Computed values

When V2Co3Ru in Cmmm is calculated with r2SCAN, the resistivity × MFP, worst axis is 16.7 ×10⁻¹⁶ Ω m². When LaNi3ZnAl in P2/m, No. 10 is calculated with r2SCAN, the resistivity × MFP, worst axis is 12.3 ×10⁻¹⁶ Ω m². When Sc2ZrZn in P4/mmm is calculated with r2SCAN, the resistivity × MFP, worst axis is 23.5 ×10⁻¹⁶ Ω m². We ran r2SCAN on Ti4CrTc5 in P4/mmm, No. 123 and found that its resistivity × MFP, worst axis is 12.2 ×10⁻¹⁶ Ω m² and its spin polarization of the current is 3 %. We ran r2SCAN on NiPd2 in I4/mmm, No. 139 and found that its resistivity × MFP, worst axis is 9.08 ×10⁻¹⁶ Ω m² and its spin polarization of the current is 14 %. When Nb2RuAu in I4/mmm, No. 139 is calculated with r2SCAN, the resistivity × MFP, worst axis is 9.31 ×10⁻¹⁶ Ω m². We ran r2SCAN on Hf3Ta2Ge3 in P6_3/mcm, No. 193 and found that its resistivity × MFP, worst axis is 30.4 ×10⁻¹⁶ Ω m². We ran r2SCAN on Ag2Ga10Sn in Fmmm, No. 69 and found that its resistivity × MFP, worst axis is 14.8 ×10⁻¹⁶ Ω m².